{"compound": "Ba2Sr2Au3", "space_group": "I2_13, no. 199", "method": "r²SCAN", "cell volume V [Å³]": 959.0, "number of atoms in the cell": 28}
{"compound": "Hf3H2S2", "space_group": "R-3m, no. 166", "method": "GGA-PBEsol", "conventional cell volume (hexagonal axes) [Å³]": 274.5, "number of formula units Z": 3}
{"compound": "C15 CaIr2", "method": "MACE-MPA-0 (machine-learned potential)", "conventional cell volume [Å³]": 436.1, "number of formula units Z": 8}
{"compound": "Au5In", "space_group": "R32, no. 155", "method": "r²SCAN+SOC", "conventional cell volume (hexagonal axes, Z = 3) [Å³]": 322.5}
{"compound": "HfZrMnCo", "space_group": "F-43m", "method": "r²SCAN", "unit cell volume (Z = 4) [Å³]": 253.6, "volume per atom [Å³]": 15.85}
{"compound": "Cr5B2", "space_group": "Cmmm, no. 65", "method": "r²SCAN", "unit cell volume [Å³]": 714.0, "number of formula units Z": 10}
{"compound": "Hf5Si2N3", "space_group": "R-3m", "method": "r²SCAN", "unit-cell volume (hexagonal axes, 30 atoms) [Å³]": 422.5, "volume per atom [Å³]": 14.08}
{"compound": "Sr2TiVO6", "space_group": "P4/mmm, no. 123", "method": "PET-OMat-S (machine-learned potential)", "unit cell volume (10 atoms) [Å³]": 121.0, "volume per atom [Å³]": 12.10}
{"compound": "AuCu5Sn2", "space_group": "I4/mmm, no. 139", "method": "GGA-PBEsol", "unit cell volume [Å³]": 235.4, "number of atoms in the cell": 16, "volume per atom [Å³]": 14.71}
{"compound": "NaLiMgTe2", "space_group": "P3m1, no. 156", "method": "r²SCAN", "unit-cell volume (5 atoms) [Å³]": 140.3}
{"compound": "tetragonal BaTiO3", "space_group": "P4mm", "method": "HSE06", "unit cell volume [Å³]": 64.65, "number of formula units Z": 1}
{"compound": "NbGe", "space_group": "Immm, no. 71", "method": "GGA-PBEsol", "volume of the unit cell [Å³]": 137.7, "number of atoms in the cell": 8}
{"compound": "LiPbF3", "space_group": "Pm-3m, no. 221", "method": "LDA", "cell volume V [Å³]": 54.88, "number of atoms in the cell": 5, "volume per atom [Å³]": 10.98}
{"compound": "InGaSeTe", "space_group": "Ima2", "method": "GGA-PBEsol", "volume of the conventional unit cell [Å³]": 420.0, "number of formula units Z": 4}
{"compound": "Sn3PbO4", "space_group": "I4mm, no. 107", "method": "PBE+D3(BJ)", "conventional cell volume [Å³]": 290.7, "number of atoms in the cell": 16}
{"compound": "3R-CuAlO2", "method": "r²SCAN", "unit cell volume (hexagonal axes) [Å³]": 118.8, "number of formula units Z": 3}
{"compound": "Pd4Pt3Cu2", "space_group": "C2/m, no. 12", "method": "r²SCAN", "unit cell volume [Å³]": 259.6, "number of atoms in the cell": 18}
{"compound": "MgCrNb2O6", "space_group": "R3", "method": "r²SCAN", "cell volume (hexagonal axes) [Å³]": 328.2, "number of atoms in the cell": 30}
{"compound": "CdIn4P4Se", "space_group": "R3m, no. 160", "method": "HSEsol", "conventional cell volume (hexagonal axes, 30 atoms) [Å³]": 766.8}
{"compound": "Sr2Cu2SiGe3", "space_group": "Amm2", "method": "GGA-PBEsol", "cell volume V (16 atoms) [Å³]": 316.5}
{"compound": "La2Cu2Sn", "space_group": "P4/mbm, no. 127", "method": "r²SCAN", "cell volume [Å³]": 238.4, "number of formula units Z": 2, "volume per atom [Å³]": 23.84}
{"compound": "MgCo3(P2O7)2", "space_group": "P21/c", "method": "r²SCAN+U", "volume of the conventional unit cell [Å³]": 470.8, "number of atoms in the cell": 44}
{"compound": "BaCu4AsS2", "space_group": "P4/mmm, no. 123", "method": "r²SCAN", "unit cell volume [Å³]": 140.9, "number of formula units Z": 1, "volume per atom [Å³]": 17.61}
{"compound": "Ta2WMn", "space_group": "P4/mmm, no. 123", "method": "r²SCAN", "unit-cell volume (Z = 1) [Å³]": 62.49, "volume per atom [Å³]": 15.62}
{"compound": "LaRu2IrB2", "space_group": "Cmmm, no. 65", "method": "r²SCAN", "unit cell volume [Å³]": 163.4, "number of atoms in the cell": 12}
{"compound": "CaYZn", "space_group": "I4mm, no. 107", "method": "r²SCAN", "volume of the conventional unit cell [Å³]": 169.5, "number of formula units Z": 2, "volume per atom [Å³]": 28.25}
{"compound": "Ir3Co", "space_group": "I4/mmm, no. 139", "method": "GGA-PBEsol", "unit cell volume [Å³]": 105.4, "number of atoms in the cell": 8}
{"compound": "Ta2N", "space_group": "P42/mnm", "method": "r²SCAN", "volume of the conventional unit cell [Å³]": 81.06, "number of atoms in the cell": 6}
{"compound": "AuSe", "space_group": "I4/m, no. 87", "method": "LDA", "unit cell volume [Å³]": 362.1, "number of atoms in the cell": 16}
{"compound": "SnC", "space_group": "R3m, no. 160", "method": "r²SCAN", "volume of the conventional unit cell (hexagonal axes) [Å³]": 1061, "number of formula units Z": 33, "volume per atom [Å³]": 16.07}
{"compound": "zinc-blende CdS", "space_group": "F-43m, no. 216", "method": "GGA-PBEsol", "unit cell volume [Å³]": 198.6, "number of formula units Z": 4}
{"compound": "CsNaCdS2", "space_group": "P3m1, no. 156", "method": "PET-MAD-S 1.6 (machine-learned potential)", "unit cell volume [Å³]": 142.0, "number of atoms in the cell": 5, "volume per atom [Å³]": 28.40}